Simulation summary

r²SCAN gives CaCr2P2 [I4/mmm] an absolute value of eQV_zz/h at the chromium nucleus of 11.7 MHz, a position of the highest-frequency peak in the chromium NQR spectrum of 5.86 MHz, a principal EFG component V_zz at the P site of 3.40 ×10²¹ V/m² and a P-site field-gradient asymmetry parameter of 0.00.
r²SCAN+U gives BaCoTe2O8 [C2/m] an absolute value of eQV_zz/h at the cobalt nucleus of 91.6 MHz, a position of the highest-frequency peak in the cobalt NQR spectrum of 19.6 MHz, a principal EFG component V_zz at the Te site of -3.37 ×10²¹ V/m² and a Te-site field-gradient asymmetry parameter of 0.39.
r²SCAN gives RbNa2NpO5 [Immm] an absolute value of eQV_zz/h at the sodium nucleus of 3.38 MHz, a position of the highest-frequency peak in the sodium NQR spectrum of 1.79 MHz, a principal EFG component V_zz at the Np site of -53.3 ×10²¹ V/m² and a Np-site field-gradient asymmetry parameter of 0.03.
r²SCAN gives CuGaSeS [Cc] an absolute value of eQV_zz/h at the gallium nucleus of 2.08 MHz, a position of the highest-frequency peak in the gallium NQR spectrum of 1.06 MHz, a principal EFG component V_zz at the Se site of -18.1 ×10²¹ V/m², a Se-site field-gradient asymmetry parameter of 0.67, a principal EFG component V_zz at the S site of -7.04 ×10²¹ V/m² and a S-site field-gradient asymmetry parameter of 0.93.
r²SCAN predicts that NaHfO(PO4) [C2/c] has an absolute value of eQV_zz/h at the hafnium nucleus of 4276 MHz, a position of the highest-frequency peak in the hafnium NQR spectrum of 909 MHz, a principal EFG component V_zz at the P site of -0.60 ×10²¹ V/m² and a P-site field-gradient asymmetry parameter of 0.37.
r²SCAN+rVV10 gives C6H4Cl2CuN2S [P21/m] an absolute value of eQV_zz/h at the nitrogen nucleus of 2.15 MHz, a position of the highest-frequency peak in the nitrogen NQR spectrum of 2.12 MHz, a principal EFG component V_zz at the S site of 20.9 ×10²¹ V/m², a S-site field-gradient asymmetry parameter of 0.25, an absolute value of eQV_zz/h at the sulfur nucleus of 35.0 MHz and a position of the highest-frequency peak in the sulfur NQR spectrum of 17.7 MHz.
r²SCAN gives BaCu2AlS4 [I222] an absolute value of eQV_zz/h at the copper nucleus of 21.9 MHz, a position of the highest-frequency peak in the copper NQR spectrum of 11.9 MHz, a principal EFG component V_zz at the Al site of -0.20 ×10²¹ V/m², an Al-site field-gradient asymmetry parameter of 0.65, an absolute value of eQV_zz/h at the aluminum nucleus of 0.701 MHz and a position of the highest-frequency peak in the aluminum NQR spectrum of 0.196 MHz.
r²SCAN predicts that LaNi2Si [P63/mmc] has an absolute value of eQV_zz/h at the nickel nucleus of 19.8 MHz, a position of the highest-frequency peak in the nickel NQR spectrum of 9.91 MHz, a principal EFG component V_zz at the Si site of 3.49 ×10²¹ V/m² and a Si-site field-gradient asymmetry parameter of 0.00.
r²SCAN gives SrLaMg2Ru [P4/mmm] an absolute value of eQV_zz/h at the lanthanum nucleus of 102 MHz, a position of the highest-frequency peak in the lanthanum NQR spectrum of 21.8 MHz, a principal EFG component V_zz at the Mg site of -3.04 ×10²¹ V/m², a Mg-site field-gradient asymmetry parameter of 0.22, an absolute value of eQV_zz/h at the magnesium nucleus of 14.6 MHz and a position of the highest-frequency peak in the magnesium NQR spectrum of 4.35 MHz.
r²SCAN+rVV10 gives Cs2SbH [Pnma] an absolute value of eQV_zz/h at the antimony nucleus of 626 MHz, a position of the highest-frequency peak in the antimony NQR spectrum of 188 MHz, a principal EFG component V_zz at the H site of 1.05 ×10²¹ V/m², a H-site field-gradient asymmetry parameter of 0.01, an absolute value of eQV_zz/h at the hydrogen nucleus of 0.072 MHz and a position of the highest-frequency peak in the hydrogen NQR spectrum of 0.054 MHz.
r²SCAN predicts that VMnNi6 [P4/mmm] has an absolute value of eQV_zz/h at the manganese nucleus of 3.99 MHz and a position of the highest-frequency peak in the manganese NQR spectrum of 1.20 MHz.
r²SCAN predicts that Mg2Ir5BeB2 [P4/mbm] has an absolute value of eQV_zz/h at the beryllium nucleus of 0.159 MHz, a position of the highest-frequency peak in the beryllium NQR spectrum of 0.079 MHz, a principal EFG component V_zz at the B site of 0.33 ×10²¹ V/m², an absolute value of eQV_zz/h at the boron nucleus of 0.328 MHz and a position of the highest-frequency peak in the boron NQR spectrum of 0.165 MHz.
r²SCAN gives K2LiPdF6 [I4/mmm] an absolute value of eQV_zz/h at the lithium nucleus of 0.136 MHz and a position of the highest-frequency peak in the lithium NQR spectrum of 0.068 MHz.
r²SCAN predicts that YPdCuGe2 [I-4m2] has an absolute value of eQV_zz/h at the germanium nucleus of 21.3 MHz and a position of the highest-frequency peak in the germanium NQR spectrum of 3.54 MHz.
r²SCAN predicts that LaCoRuB2 [I-4m2] has an absolute value of eQV_zz/h at the cobalt nucleus of 40.2 MHz, a position of the highest-frequency peak in the cobalt NQR spectrum of 8.62 MHz, a principal EFG component V_zz at the Ru site of 14.5 ×10²¹ V/m², a Ru-site field-gradient asymmetry parameter of 0.00, an absolute value of eQV_zz/h at the ruthenium nucleus of 161 MHz and a position of the highest-frequency peak in the ruthenium NQR spectrum of 48.2 MHz.
r²SCAN+rVV10 gives Ca3As2 (tricalcium diarsenide) [R-3c] an absolute value of eQV_zz/h at the arsenic nucleus of 8.43 MHz and a position of the highest-frequency peak in the arsenic NQR spectrum of 4.21 MHz.